First-principles data

InAlO₃ (P6₃/mmc), holes in the valence band by r²SCAN + spin-orbit coupling => Seebeck coefficient S at T = 900 K and doping concentration 1e+18 cm⁻³ 871 uV/K, Seebeck coefficient S at T = 900 K and doping concentration 1e+19 cm⁻³ 673 uV/K, Seebeck coefficient S at T = 900 K and doping concentration 1e+20 cm⁻³ 475 uV/K, Seebeck coefficient S at T = 900 K and doping concentration 1e+21 cm⁻³ 279 uV/K
AgInGeSe₄ (I4̄), electrons as charge carriers by HSE06 + spin-orbit coupling => Seebeck coefficient S at T = 900 K and doping concentration 1e+18 cm⁻³ -442 uV/K, Seebeck coefficient S at T = 900 K and doping concentration 1e+19 cm⁻³ -250 uV/K, Seebeck coefficient S at T = 900 K and doping concentration 1e+20 cm⁻³ -106 uV/K
barium aluminum tantalate (Fm3̄m), holes in the valence band by HSE06 + spin-orbit coupling => Seebeck coefficient S at T = 900 K and doping concentration 1e+18 cm⁻³ 857 uV/K, Seebeck coefficient S at T = 900 K and doping concentration 1e+19 cm⁻³ 658 uV/K, Seebeck coefficient S at T = 900 K and doping concentration 1e+20 cm⁻³ 460 uV/K, Seebeck coefficient S at T = 900 K and doping concentration 1e+21 cm⁻³ 263 uV/K
Zn2Sn2Sb3As (C2), electrons by r²SCAN + spin-orbit coupling (remark: The undoped crystal's own electrons and holes change the coefficient by 10 μV/K or more up to 10¹⁸ per cm³ at 300 K, up to 10¹⁹ at 600 K and up to 10¹⁹ at 900 K, and the second set's often at heavier doping and lower temperature too. Those values hang on the gap, and on giving electrons and holes the same relaxation time. r2SCAN usually makes a gap too narrow. HSE06 gives these bands a gap of 0.35 eV) => Seebeck coefficient S at T = 900 K and doping concentration 1e+18 cm⁻³ -84 uV/K
YScWO₆ (P3̄1c), holes in the valence band by HSE06 + spin-orbit coupling => Seebeck coefficient S at T = 900 K and doping concentration 1e+18 cm⁻³ 882 uV/K, Seebeck coefficient S at T = 900 K and doping concentration 1e+19 cm⁻³ 683 uV/K, Seebeck coefficient S at T = 900 K and doping concentration 1e+20 cm⁻³ 485 uV/K, Seebeck coefficient S at T = 900 K and doping concentration 1e+21 cm⁻³ 286 uV/K
ZrAl₈C₇ (R3̄m), holes in the valence band by r²SCAN + spin-orbit coupling (remark: The undoped crystal's own electrons and holes change the coefficient by 10 μV/K or more up to 10²⁰ per cm³ at 300 K, up to 10²¹ at 600 K and up to 10²¹ at 900 K, and the second set's often at heavier doping and lower temperature too. Those values, of which some even have their sign reversed, hang on the overlap, and on giving electrons and holes the same relaxation time. r2SCAN can close a real gap. HSE06 gives these bands a gap of 0.30 eV) => Seebeck coefficient S at T = 900 K and doping concentration 1e+18 cm⁻³ -60 uV/K, Seebeck coefficient S at T = 900 K and doping concentration 1e+19 cm⁻³ -59 uV/K, Seebeck coefficient S at T = 900 K and doping concentration 1e+20 cm⁻³ -48 uV/K, Seebeck coefficient S at T = 900 K and doping concentration 1e+21 cm⁻³ 72 uV/K
Ba₂Mg₂As₂O (C2/m), electrons as charge carriers by HSE06 + spin-orbit coupling => Seebeck coefficient S at T = 900 K and doping concentration 1e+18 cm⁻³ -527 uV/K, Seebeck coefficient S at T = 900 K and doping concentration 1e+19 cm⁻³ -331 uV/K, Seebeck coefficient S at T = 900 K and doping concentration 1e+20 cm⁻³ -156 uV/K
Ruddlesden-Popper Sr2ZrO4 (I4/mmm), electrons by HSE06 + spin-orbit coupling => Seebeck coefficient S at T = 900 K and doping concentration 1e+18 cm⁻³ -619 uV/K, Seebeck coefficient S at T = 900 K and doping concentration 1e+19 cm⁻³ -420 uV/K, Seebeck coefficient S at T = 900 K and doping concentration 1e+20 cm⁻³ -223 uV/K, Seebeck coefficient S at T = 900 K and doping concentration 1e+21 cm⁻³ -53 uV/K
BiScV₂O₈ (P3̄m1), electrons as charge carriers by HSE06 + spin-orbit coupling => Seebeck coefficient S at T = 900 K and doping concentration 1e+18 cm⁻³ -731 uV/K, Seebeck coefficient S at T = 900 K and doping concentration 1e+19 cm⁻³ -532 uV/K, Seebeck coefficient S at T = 900 K and doping concentration 1e+20 cm⁻³ -334 uV/K, Seebeck coefficient S at T = 900 K and doping concentration 1e+21 cm⁻³ -137 uV/K
AgCd₂InS₄ (I4̄2m), holes in the valence band by r²SCAN + spin-orbit coupling (remark: The undoped crystal's own electrons and holes change the coefficient by 10 μV/K or more up to 10¹⁸ per cm³ at 900 K, and the second set's often at heavier doping and lower temperature too. Those values hang on the gap, and on giving electrons and holes the same relaxation time. r2SCAN usually makes a gap too narrow. HSE06 gives these bands a gap of 1.77 eV) => Seebeck coefficient S at T = 900 K and doping concentration 1e+18 cm⁻³ 729 uV/K, Seebeck coefficient S at T = 900 K and doping concentration 1e+19 cm⁻³ 550 uV/K, Seebeck coefficient S at T = 900 K and doping concentration 1e+20 cm⁻³ 355 uV/K, Seebeck coefficient S at T = 900 K and doping concentration 1e+21 cm⁻³ 175 uV/K
β-barium tetraborate, electrons as charge carriers by r²SCAN + spin-orbit coupling => Seebeck coefficient S at T = 900 K and doping concentration 1e+18 cm⁻³ -745 uV/K, Seebeck coefficient S at T = 900 K and doping concentration 1e+19 cm⁻³ -546 uV/K, Seebeck coefficient S at T = 900 K and doping concentration 1e+20 cm⁻³ -349 uV/K, Seebeck coefficient S at T = 900 K and doping concentration 1e+21 cm⁻³ -157 uV/K
zeolite Li-A(BW) (LiAlSiO₄·H₂O), electrons as charge carriers by HSE06 + spin-orbit coupling => Seebeck coefficient S at T = 900 K and doping concentration 1e+18 cm⁻³ -551 uV/K, Seebeck coefficient S at T = 900 K and doping concentration 1e+19 cm⁻³ -354 uV/K, Seebeck coefficient S at T = 900 K and doping concentration 1e+20 cm⁻³ -170 uV/K
BaLaCuO₃ (Cmcm), electrons as charge carriers by HSE06 + spin-orbit coupling => Seebeck coefficient S at T = 900 K and doping concentration 1e+18 cm⁻³ -703 uV/K, Seebeck coefficient S at T = 900 K and doping concentration 1e+19 cm⁻³ -504 uV/K, Seebeck coefficient S at T = 900 K and doping concentration 1e+20 cm⁻³ -306 uV/K, Seebeck coefficient S at T = 900 K and doping concentration 1e+21 cm⁻³ -113 uV/K
CdGa₂SnAs₄ (I4̄2m), electrons as charge carriers by HSE06 + spin-orbit coupling => Seebeck coefficient S at T = 900 K and doping concentration 1e+18 cm⁻³ -257 uV/K, Seebeck coefficient S at T = 900 K and doping concentration 1e+19 cm⁻³ -120 uV/K
NaCuO (I4/mmm), holes in the valence band by r²SCAN + spin-orbit coupling (remark: The holes are so heavy that they may hop rather than move in bands, which the calculation assumes) => Seebeck coefficient S at T = 900 K and doping concentration 1e+18 cm⁻³ 864 uV/K, Seebeck coefficient S at T = 900 K and doping concentration 1e+19 cm⁻³ 675 uV/K, Seebeck coefficient S at T = 900 K and doping concentration 1e+20 cm⁻³ 477 uV/K, Seebeck coefficient S at T = 900 K and doping concentration 1e+21 cm⁻³ 280 uV/K
BaIrP (P2₁3), holes in the valence band by r²SCAN + spin-orbit coupling (remark: The undoped crystal's own electrons and holes change the coefficient by 10 μV/K or more up to 10²¹ per cm³ at 300 K, up to 10²¹ at 600 K and up to 10²¹ at 900 K, and the second set's often at heavier doping and lower temperature too. Those values, of which some even have their sign reversed, hang on the overlap, and on giving electrons and holes the same relaxation time. r2SCAN can close a real gap. HSE06 gives these bands no gap) => Seebeck coefficient S at T = 900 K and doping concentration 1e+18 cm⁻³ 3 uV/K, Seebeck coefficient S at T = 900 K and doping concentration 1e+19 cm⁻³ 3 uV/K, Seebeck coefficient S at T = 900 K and doping concentration 1e+20 cm⁻³ 4 uV/K, Seebeck coefficient S at T = 900 K and doping concentration 1e+21 cm⁻³ 10 uV/K
stannite Ag₂CdGeSe₄, holes in the valence band by r²SCAN + spin-orbit coupling (remark: The undoped crystal's own electrons and holes change the coefficient by 10 μV/K or more up to 10¹⁹ per cm³ at 600 K and up to 10²⁰ at 900 K, and the second set's often at heavier doping and lower temperature too. Those values, of which some even have their sign reversed, hang on the gap, and on giving electrons and holes the same relaxation time. r2SCAN usually makes a gap too narrow. HSE06 gives these bands a gap of 0.81 eV) => Seebeck coefficient S at T = 900 K and doping concentration 1e+18 cm⁻³ -114 uV/K, Seebeck coefficient S at T = 900 K and doping concentration 1e+19 cm⁻³ 51 uV/K, Seebeck coefficient S at T = 900 K and doping concentration 1e+20 cm⁻³ 321 uV/K, Seebeck coefficient S at T = 900 K and doping concentration 1e+21 cm⁻³ 164 uV/K
alpha-Ce(SO₄)₂·4H₂O, electrons as charge carriers by r²SCAN + spin-orbit coupling (remark: The undoped crystal's own electrons and holes change the coefficient by 10 μV/K or more up to 10¹⁸ per cm³ at 600 K and up to 10²⁰ at 900 K, and the second set's often at heavier doping and lower temperature too. Those values, of which some even have their sign reversed, hang on the gap, and on giving electrons and holes the same relaxation time. r2SCAN usually makes a gap too narrow. HSE06 gives these bands a gap of 2.56 eV; The electrons are so heavy that they may hop rather than move in bands, which the calculation assumes) => Seebeck coefficient S at T = 900 K and doping concentration 1e+18 cm⁻³ 761 uV/K, Seebeck coefficient S at T = 900 K and doping concentration 1e+20 cm⁻³ -490 uV/K, Seebeck coefficient S at T = 900 K and doping concentration 1e+21 cm⁻³ -305 uV/K
pyrochlore calcium pyroantimonate, electrons as charge carriers by r²SCAN + spin-orbit coupling (remark: The undoped crystal's own electrons and holes change the coefficient by 10 μV/K or more up to 10¹⁸ per cm³ at 600 K and up to 10¹⁹ at 900 K, and the second set's often at heavier doping and lower temperature too. Those values hang on the gap, and on giving electrons and holes the same relaxation time. r2SCAN usually makes a gap too narrow. HSE06 gives these bands a gap of 1.44 eV) => Seebeck coefficient S at T = 900 K and doping concentration 1e+18 cm⁻³ -272 uV/K, Seebeck coefficient S at T = 900 K and doping concentration 1e+19 cm⁻³ -256 uV/K, Seebeck coefficient S at T = 900 K and doping concentration 1e+20 cm⁻³ -119 uV/K
MgZn2TeO6 (C2/c), holes by HSE06 + spin-orbit coupling => Seebeck coefficient S at T = 900 K and doping concentration 1e+18 cm⁻³ 858 uV/K, Seebeck coefficient S at T = 900 K and doping concentration 1e+19 cm⁻³ 660 uV/K, Seebeck coefficient S at T = 900 K and doping concentration 1e+20 cm⁻³ 461 uV/K, Seebeck coefficient S at T = 900 K and doping concentration 1e+21 cm⁻³ 263 uV/K
MgAgAs-type TmAuSn, electrons as charge carriers by r²SCAN + spin-orbit coupling (remark: The undoped crystal's own electrons and holes change the coefficient by 10 μV/K or more up to 10²⁰ per cm³ at 300 K, up to 10²⁰ at 600 K and up to 10²⁰ at 900 K, and the second set's often at heavier doping and lower temperature too. Those values hang on the overlap, and on giving electrons and holes the same relaxation time. r2SCAN can close a real gap. In the DFT code and without spin-orbit coupling, HSE06 gives these bands a gap of 0.19 eV) => Seebeck coefficient S at T = 900 K and doping concentration 1e+18 cm⁻³ -40 uV/K, Seebeck coefficient S at T = 900 K and doping concentration 1e+19 cm⁻³ -45 uV/K, Seebeck coefficient S at T = 900 K and doping concentration 1e+20 cm⁻³ -83 uV/K, Seebeck coefficient S at T = 900 K and doping concentration 1e+21 cm⁻³ -94 uV/K
AgAsO₃ (C2/m), electrons as charge carriers by HSE06 + spin-orbit coupling => Seebeck coefficient S at T = 900 K and doping concentration 1e+18 cm⁻³ -487 uV/K, Seebeck coefficient S at T = 900 K and doping concentration 1e+19 cm⁻³ -291 uV/K, Seebeck coefficient S at T = 900 K and doping concentration 1e+20 cm⁻³ -121 uV/K
antiperovskite Sr₃GeO (Pnma), holes in the valence band by r²SCAN + spin-orbit coupling (remark: The undoped crystal's own electrons and holes change the coefficient by 10 μV/K or more up to 10¹⁸ per cm³ at 600 K and up to 10¹⁹ at 900 K, and the second set's often at heavier doping and lower temperature too. Those values hang on the gap, and on giving electrons and holes the same relaxation time. r2SCAN usually makes a gap too narrow. HSE06 gives these bands a gap of 0.70 eV) => Seebeck coefficient S at T = 900 K and doping concentration 1e+18 cm⁻³ 107 uV/K, Seebeck coefficient S at T = 900 K and doping concentration 1e+19 cm⁻³ 362 uV/K, Seebeck coefficient S at T = 900 K and doping concentration 1e+20 cm⁻³ 213 uV/K, Seebeck coefficient S at T = 900 K and doping concentration 1e+21 cm⁻³ 75 uV/K
AgAlSiTe4 (I-4), holes by r²SCAN + spin-orbit coupling => Seebeck coefficient S at T = 900 K and doping concentration 1e+18 cm⁻³ 689 uV/K, Seebeck coefficient S at T = 900 K and doping concentration 1e+19 cm⁻³ 498 uV/K, Seebeck coefficient S at T = 900 K and doping concentration 1e+20 cm⁻³ 309 uV/K, Seebeck coefficient S at T = 900 K and doping concentration 1e+21 cm⁻³ 145 uV/K